Computed values

Task: estimate the MACE-MPA-0 (machine-learned potential) result for rhombohedral V4Cr (space group R-3m, rhombohedral).
Answer: wavenumber of the lowest-lying optical phonon at the Brillouin zone centre (negative if imaginary) 213.3 1/cm

Q: What does r²SCAN+D3(BJ) give for HfTi4S4Se6 (space group P3m1)?
A: The wavenumber of the lowest-lying optical phonon at the Brillouin zone centre (negative if imaginary) is 15.36 1/cm.

Q: What does DFT (r2SCAN) give for orthorhombic InGa3AlSb5 (space group Imm2, orthorhombic)?
A: The wavenumber of the lowest-lying optical phonon at the Brillouin zone centre (negative if imaginary) is 39.99 1/cm, the κ_l,avg (300 K) is 15.77 W/m·K and the isotopically pure lattice thermal conductivity κ_pure at 300 K, averaged over x, y and z is 15.97 W/m·K.

Task: estimate the PET-OMat-S (machine-learned potential) result for rhombohedral Pd5Sn (space group R32, rhombohedral).
Answer: wavenumber of the lowest-lying optical phonon at the Brillouin zone centre (negative if imaginary) 63.84 1/cm

Q: What does DFT (PBEsol) give for MgCdPt2In2 (space group P-4m2) (+2% biaxial strain in the (001) plane)?
A: The wavenumber of the lowest-lying optical phonon at the Brillouin zone centre (negative if imaginary) is 69.29 1/cm.

Q: What does DFT (r2SCAN) give for Zn5S2SeTe2 (space group Cm) (+2% biaxial strain in the (001) plane, other dimensions held)?
A: The wavenumber of the lowest-lying optical phonon at the Brillouin zone centre (negative if imaginary) is 54.68 1/cm.

Task: estimate the optPBE-vdW result for trigonal ordered Sn0.25Ge0.625Si0.125 (space group P3m1, trigonal) (uniaxial strain ε = +3% along [0001]).
Answer: wavenumber of the lowest-lying optical phonon at the Brillouin zone centre (negative if imaginary) 42.49 1/cm

Q: What does DFT (PBEsol) give for rutile TiO2 (space group P42/mnm)?
A: The wavenumber of the lowest-lying optical phonon at the Brillouin zone centre (negative if imaginary) is 65.36 1/cm.